Task: estimate the r2SCAN result for TlMnRhSe<sub>3</sub> (Cmcm, no. 63).
Answer: unit cell volume (Z = 4) 548.9 Å³ and volume per atom 22.87 Å³

Task: estimate the PET-OMAD-S (machine-learned potential) result for Hf<sub>3</sub>Au (P4/mmm, no. 123).
Answer: volume of the unit cell 80.89 Å³ and number of atoms in the cell 4

Task: estimate the rev-vdW-DF2 result for AgAuNiSn (P3m1).
Answer: cell volume V (4 atoms) 70.63 Å³ and volume per atom 17.66 Å³

Task: estimate the PBEsol result for BaGaInS<sub>4</sub> (P4/nbm, no. 125).
Answer: conventional cell volume (14 atoms) 359.3 Å³

Task: estimate the r2SCAN result for Cu2CdZrTe4 (P-42m).
Answer: unit cell volume 242.4 Å³ and number of atoms in the cell 8

Task: estimate the LDA result for CdCrSe<sub>2</sub> (R3m, no. 160).
Answer: unit cell volume (hexagonal axes) 300.6 Å³ and number of formula units Z 3

Q: What does r2SCAN give for In2O3 (C2/m)?
A: The conventional cell volume (30 atoms) is 369.5 Å³.

Task: estimate the r²SCAN+rVV10 result for ruarsite (RuAsS).
Answer: unit cell volume (12 atoms) 193.3 Å³ and volume per atom 16.11 Å³

Q: What does r²SCAN+rVV10 give for WInOBr<sub>4</sub> (P-1, no. 2)?
A: The unit cell volume is 178.7 Å³ and the number of formula units Z is 1.

Q: What does revTPSS give for rhombohedral gallium(III) fluoride?
A: The cell volume V (hexagonal axes) is 281.6 Å³ and the number of formula units Z is 6.

Q: What does PET-OMat-S (machine-learned potential) give for RhAg<sub>8</sub> (I4/mmm, no. 139)?
A: The unit-cell volume (Z = 2) is 312.0 Å³.

Q: What does vdW-DF give for HgMgS<sub>2</sub> (R3m, no. 160)?
A: The cell volume V (hexagonal axes, 12 atoms) is 313.2 Å³.

Q: What does PBE+D3(BJ) give for AlGaP<sub>2</sub> (P-4m2, no. 115)?
A: The unit cell volume (4 atoms) is 82.15 Å³.

Task: estimate the LDA result for Al<sub>4</sub>PAsSb<sub>2</sub> (Pmm2, no. 25).
Answer: cell volume V (8 atoms) 196.4 Å³

Q: What does r²SCAN+rVV10 give for Ba3MgCdAs2Se2 (R3m)?
A: The conventional cell volume (hexagonal axes, 27 atoms) is 835.1 Å³.

Q: What does PET-OMat-S (machine-learned potential) give for PbSn<sub>4</sub>MgSe<sub>6</sub> (P2/m, no. 10)?
A: The cell volume is 326.3 Å³ and the number of atoms in the cell is 12.